DFT results

HSE06 run on TiSn3S7Se (space group R3m), tin-site bismuth, 1 in 6 finished: calculated gap between filled and empty levels = 0.000 eV
DSH run on reidite (ZrSiO4) (space group I41/a), silicon-site gallium, 1 in 10 finished: calculated gap between filled and empty levels = 0.000 eV, net spin moment of the cell = 1 μB, largest spin moment on one atom = 0.134 μB